| Formula | Symmetry | Method | Result |
|---|---|---|---|
| magnesium indium telluride (MgIn<sub>2</sub>Te<sub>4</sub>) | I-4, #82 | r²SCAN+rVV10 | unit cell volume 492.5 Å³; number of formula units Z 2; volume per atom 35.18 Å³ |
| CaKPO<sub>4</sub> | P2<sub>1</sub>/c, #14 | DFT (r2SCAN) | unit cell volume 938.9 Å³; number of formula units Z 8 |
| KZrO3 | C2/m | hybrid DFT (HSE06) | unit cell volume (20 atoms) 289.1 Å³ |
| TlRb<sub>2</sub>Cs<sub>2</sub>Br<sub>5</sub> | C2, #5 | HSE12s | unit cell volume 884.5 Å³; number of atoms in the cell 20 |
| MoTaN<sub>2</sub> | P3m1, #156 | SevenNet-l3i5 (machine-learned potential) | unit cell volume 84.39 Å³; number of formula units Z 2; volume per atom 10.55 Å³ |
| SnCr<sub>3</sub> | Pm-3n, #223 | DFT (LDA) | unit cell volume 103.3 Å³; number of atoms in the cell 8 |
| Zn<sub>3</sub>PbS<sub>2</sub>Se<sub>2</sub> | Cmm2, #35 | OFR2 | unit cell volume (16 atoms) 371.1 Å³ |
| AlCo<sub>4</sub>Si<sub>3</sub>Ge<sub>4</sub> | I-42m, #121 | DFT (PBEsol) | unit cell volume 328.0 Å³; number of atoms in the cell 24 |
| calcite-type scandium borate | - | DFT (r2SCAN) | unit cell volume (hexagonal axes, Z = 6) 300.6 Å³; volume per atom 10.02 Å³ |
| barium aluminum tantalate (Ba<sub>2</sub>AlTaO<sub>6</sub>) | P4/mmm, #123 | DFT (PBEsol) | unit cell volume 127.8 Å³; number of atoms in the cell 10 |
| BaSe | R3m | AM05 | unit cell volume (hexagonal axes, Z = 6) 425.9 Å³ |
| ReW<sub>4</sub>P<sub>5</sub> | P-6m2, #187 | DFT (r2SCAN) | unit cell volume 143.6 Å³; number of atoms in the cell 10 |